First-principles data

We ran PET-OMAD-S (machine-learned potential) on orthorhombic CuV (Cmmm, #65) and found that its unit cell volume (Z = 4) is 98.00 Å³.